Simulation summary

Task: estimate the DFT (r2SCAN) result for rhombohedral AgMnF3 (R3) (remark: the magnetic order is undecided).
Answer: total magnetic moment 2.5 μB/formula unit

Q: What does optB88-vdW give for Td-tantalum iridium tetratelluride?
A: The total magnetic moment is 0.00 μB/formula unit.

Task: estimate the DFT (r2SCAN) result for Nb$_{15}$Si$_4$N$_{21}$ (P$\bar{6}$m2, #187) (remark: the magnetic order is undecided).
Answer: total magnetic moment 1.58 μB/formula unit

Q: What does DFT (r2SCAN) give for Ni$_6$Sc$_{12}$Ge (Im$\bar{3}$, #204)?
A: The total magnetic moment is 0.79 μB/formula unit.

Q: What does DFT (r2SCAN) give for TaN (tantalum(III) nitride) (P3m1, #156)?
A: The total magnetic moment is 0.00 μB/formula unit.

Q: What does HSE06+D3 give for C$_2$N$_4$Cl$_2$ (P2$_1$/c, #14)?
A: The total magnetic moment is 0.00 μB/formula unit.

Task: estimate the HSE03 result for FeGeAl (I4mm, #107) (remark: other calculations of this phase find no net moment).
Answer: total magnetic moment 1.00 μB/formula unit

Task: estimate the hybrid DFT (HSE06) result for Pd$_2$PtFe$_3$ (Cmmm, #65) (remark: doubtful: it relaxed to a cell whose proportions differ from the given one's by over 8%).
Answer: total magnetic moment 11.10 μB/formula unit

Task: estimate the DFT (r2SCAN) result for Ag$_2$GeTeS$_2$ (Imm2, #44).
Answer: total magnetic moment 0.00 μB/formula unit

Task: estimate the DFT (r2SCAN) result for tetradymite-type Sb$_2$Te$_2$S.
Answer: total magnetic moment 0.00 μB/formula unit

Q: What does DFT (r2SCAN) give for YCa$_2$NaO$_4$ (I$\bar{4}$2m, #121)?
A: The total magnetic moment is 0.00 μB/formula unit.

Task: estimate the rSCAN result for Co$_2$ZrCa (P4/mmm, #123) (remark: another spin order may be lower).
Answer: total magnetic moment 1.10 μB/formula unit